Simulation summary

FeNiPt3 [C2/c, monoclinic]; r²SCAN; enthalpy of formation -0.23 eV atom⁻¹